Compound, Symmetry, Theory, Remark, Net magnetic moment [μB/formula unit]
orthorhombic PbZr2Ce, Cmcm, DFT-r2SCAN, the magnetic order is undecided, 1.37
rhombohedral TeSeO6, R-3, r2SCAN+rVV10, -, 0.00
filled skutterudite Fe4SrSb12, -, DFT-r2SCAN, -, 0.00
orthorhombic WNbO5, Pnma, r2SCAN+U, -, 0.00
PbFCl-type GdOCl, -, DFT-r2SCAN, other calculations of this phase find no net moment, 7.00
orthorhombic SnZn3Fe2La2, Cmcm, DFT-PBE, -, 0.00
Li2Si, R-3m, DFT-r2SCAN, -, 0.00
KAgV2O6, C2/c, r2SCAN+rVV10, -, 0.00
tetragonal Cu3Ir, P4/nmm, DFT-r2SCAN, -, 0.00
V3Fe3Sn4, P1, DFT-r2SCAN, -, 1.89
orthorhombic PtScSi, Pnma, DFT-r2SCAN, -, 0.00
trigonal Mo3CsI3Cl4, P-31c, r2SCAN+U+rVV10, -, 0.00
tetragonal PbFeBa2S6, P4/mmm, DFT-HSE06, another spin order may be lower, 4.22
CuFeF4, C2/m, r2SCAN+U, -, 0.00
tetragonal PdIr3Ce2Si4, P-4m2, DFT-PBEsol, another spin order may be lower, 0.70
rhombohedral NiZnF6, R-3, DFT-r2SCAN, -, 0.00